First-principles data

orthorhombic Zr$_{2}$SrBaO$_{6}$ (Amm2) was studied in MACE-MPA-0 (machine-learned potential), where its cell volume equals 302.5 Å³ and its number of atoms in the cell equals 20.

Within PET-MAD-S 1.6 (machine-learned potential), monoclinic Al$_{2}$CuAu (P2$_{1}$/m) is found to have a volume of the conventional unit cell (Z = 2) of 124.5 Å³ and a volume per atom of 15.56 Å³.

Within r2SCANh, Bi4O7 (Cmcm) is found to have a conventional cell volume of 653.0 Å³ and a number of atoms in the cell of 44.

Within vdW-DF3-opt2, monoclinic Zn$_{2}$MgSe$_{2}$Te (Cm) is found to have a volume of the unit cell of 311.4 Å³, a number of atoms in the cell of 12 and a volume per atom of 25.95 Å³.

Within r2SCAN+rVV10, rhombohedral AlScCO (R$\bar{3}$m) is found to have a cell volume (hexagonal axes, 24 atoms) of 277.2 Å³.

Within DFT (PBEsol), cubic calcium chloride (CaCl$_{2}$) (Fm$\bar{3}$m) is found to have a unit-cell volume (12 atoms) of 290.7 Å³ and a volume per atom of 24.22 Å³.

Within DFT (PBEsol), cubic FeZnBaH$_{6}$ (F$\bar{4}$3m) is found to have a volume of the unit cell (36 atoms) of 364.8 Å³.

Within PBE+D3(BJ), trigonal ZrSeTe (P3m1) is found to have a unit cell volume of 79.39 Å³, a number of formula units Z of 1 and a volume per atom of 26.46 Å³.